r²SCAN gives La2MnN3 in Immm a calculated E_g of 0.17 eV.
HSE06 gives orthorhombic Cu1 O4 Se1 in Pnma a calculated E_g of 3.97 eV.
r²SCAN predicts that rhombohedral MnFeZnN (manganese iron zinc nitride) in R3m has a calculated E_g of 0.00 eV.
HSE06 gives the (0001) surface plane of trigonal ZnIr2Sn2 intermetallic in P-3m1 (thickness t = 11.0 Å) a calculated E_g of 0.00 eV.
HISS gives cubic Sc2RuCu intermetallic in Fm-3m a calculated E_g of 0.00 eV.
r²SCAN gives orthorhombic Y2PtCu intermetallic in Pmn2_1 a calculated E_g of 0.00 eV.
GW (G0W0@r2SCAN) gives rhombohedral ordered Mg0.2Zn0.8S0.2Se0.8 in R3m (biaxially strained by +1.5% in the (10-10) plane, cell otherwise fixed) a calculated E_g of 2.66 eV.
r²SCAN gives orthorhombic ErMoC2 (erbium molybdenum carbide) in Pnma (remark: 4f levels left out) a calculated E_g of 0.00 eV.